r2SCAN gives Ni3Zn2Sn2 intermetallic (space group R3m, No. 160) a unit cell volume (hexagonal axes) of 311.6 Å³ and a number of formula units Z of 3.
PBEsol gives alpha-Y2Si2O7 a unit cell volume of 520.8 Å³ and a number of formula units Z of 4.
r2SCAN predicts that the yttrium aluminum oxide YAlO3 (space group R-3c, No. 167) has a unit cell volume (hexagonal axes, 30 atoms) of 302.6 Å³ and a volume per atom of 10.09 Å³.
TM predicts that the calcium bismuth iodide Ca2BiI (space group P4/mmm, No. 123) has a unit cell volume (Z = 1) of 133.2 Å³ and a volume per atom of 33.30 Å³.
r2SCAN predicts that Rh2CoNiAl4 intermetallic (space group P4mm, No. 99) has a unit cell volume of 99.59 Å³, a number of atoms in the cell of 8 and a volume per atom of 12.45 Å³.
r2SCAN gives BaScCu8 intermetallic (space group P6/mmm, No. 191) a unit cell volume (Z = 1) of 180.2 Å³.
r2SCAN predicts that Na2LaYTe4 (space group P2/m) has a unit cell volume (8 atoms) of 266.1 Å³.
PBE gives In3AsSb2 (space group P3m1, No. 156) a unit cell volume of 205.2 Å³ and a number of atoms in the cell of 6.
SevenNet-0 (machine-learned potential) predicts that RbLiH2Br2Cl2 (space group C2, No. 5) has a unit cell volume of 443.0 Å³, a number of formula units Z of 2 and a volume per atom of 27.69 Å³.
B3LYP gives Sr2HgTiV2O10 (space group P-1, No. 2) a unit cell volume (16 atoms) of 234.6 Å³.
PBEsol gives the niobium cobalt silicide NbCoSi (space group F-43m, No. 216) a unit cell volume (12 atoms) of 172.9 Å³.
r2SCAN predicts that the strontium nickel oxide Sr10Ni5O19 (space group C2/m, No. 12) has a unit cell volume (68 atoms) of 888.1 Å³.
optB88-vdW predicts that LaIr2 intermetallic (space group Fd-3m, No. 227) has a unit cell volume of 464.6 Å³ and a number of formula units Z of 8.
MACE-MPA-0 (machine-learned potential) gives LuGeNO2 (space group Imma, No. 74) a unit cell volume of 213.4 Å³ and a number of formula units Z of 4.
PBEsol gives the lead selenide PbSe2 (space group Pbcn, No. 60) a unit cell volume of 356.2 Å³ and a number of formula units Z of 4.
PBE0 gives delafossite CoPdO2 (space group R-3m) a unit cell volume (hexagonal axes) of 122.0 Å³ and a number of atoms in the cell of 12.
LDA predicts that ZrNiCuAl intermetallic (space group F-43m, No. 216) has a unit cell volume (Z = 4) of 222.5 Å³.
PBE gives calcite CaCO3 (space group R-3c) a unit cell volume (hexagonal axes, Z = 6) of 380.7 Å³.
r2SCAN0 gives the terbium vanadium oxide TbVO4 (space group I41/amd, No. 141) a unit cell volume (24 atoms) of 317.3 Å³.
PBEsol gives Ba2Sr3Sc4Rh2Si2O10 (space group I4/mmm, No. 139) a unit cell volume of 704.7 Å³ and a number of atoms in the cell of 46.
PET-MAD-S 1.6 (machine-learned potential) predicts that Li4Zn4SbP3 (space group P-43m, No. 215) has a unit cell volume of 202.0 Å³ and a number of formula units Z of 1.
SevenNet-l3i5 (machine-learned potential) predicts that the strontium ruthenium oxide SrRuO3 (space group Cmcm, No. 63) has a unit cell volume of 249.6 Å³, a number of formula units Z of 4 and a volume per atom of 12.48 Å³.
r2SCAN gives HfPd2P2 (space group P-3m1) a unit cell volume (Z = 1) of 81.78 Å³.
HSE06 gives the rubidium cadmium aluminum telluride RbCdAlTe3 (space group C2/c, No. 15) a unit cell volume (Z = 16) of 3589 Å³ and a volume per atom of 37.39 Å³.
PBE0 predicts that orthorhombic Sb2S3 has a unit cell volume (Z = 4) of 523.6 Å³ and a volume per atom of 26.18 Å³.
SevenNet-0 (machine-learned potential) predicts that SrCa4Bi2O2 (space group Pmm2) has a unit cell volume of 232.8 Å³ and a number of atoms in the cell of 9.
MACE-MPA-0 (machine-learned potential) gives In2Al3SbAs4 (space group Cm, No. 8) a unit cell volume of 532.5 Å³ and a number of formula units Z of 2.
r2SCAN gives B2 ScPd a unit cell volume (2 atoms) of 35.74 Å³ and a volume per atom of 17.87 Å³.
optB86b-vdW gives the rubidium lithium tin oxide RbLiSnO2 (space group C2/m, No. 12) a unit cell volume (20 atoms) of 373.2 Å³.
CHGNet 0.3.0 (machine-learned potential) predicts that the nickel rhodium fluoride NiRhF6 (space group R-3, No. 148) has a unit cell volume (hexagonal axes, Z = 3) of 305.0 Å³.
MACE-MPA-0 (machine-learned potential) gives the cerium osmium silicide CeOsSi3 (space group I4mm, No. 107) a unit cell volume (Z = 2) of 177.6 Å³ and a volume per atom of 17.76 Å³.
r2SCAN gives Ti4AlGe7 (space group I-4m2) a unit cell volume of 381.8 Å³ and a number of formula units Z of 2.